La12Co2Ir5 [C2/m] was studied in r2SCAN, where its energy above hull equals 70 meV/atom, its cohesive energy equals 5.35 eV/atom, its states at Fermi level equals 0.80 per eV per atom, its unenhanced Sommerfeld coefficient equals 35.7 mJ/(mol K²), its density equals 8.28 g/cm³ and its formation energy with spin-orbit coupling equals -0.472 eV/atom.
Measurements on Cu2ZnGeS4 (orthorhombic, Pmn21) find a density of 4.34 g/cm³. Within r2SCAN, kesterite-type Cu2ZnGeS4 is found to have a volume at 300 K of 18.75 Å³/atom, a density at 300 K of 4.35 g/cm³, a static bulk modulus of 83 GPa, a bulk modulus at 0 K of 81 GPa, a bulk modulus at 300 K of 79 GPa and a heat capacity at constant pressure at 300 K of 182.4 J/(mol K).
Within PBEsol+DMFT, tetragonal FeCo3Zn4 [P4/mmm] (lattice fixed to that of FeCo3Al4) is found to have an electronic heat capacity coefficient γ of 79.208 mJ/(mol K²).
orthorhombic La3Ni2Zn9 [Immm] was studied in r2SCAN, where its energy above hull equals 61 meV/atom, its cohesive energy equals 2.78 eV/atom, its states at Fermi level equals 0.54 per eV per atom, its unenhanced Sommerfeld coefficient equals 17.6 mJ/(mol K²) and its density equals 7.22 g/cm³.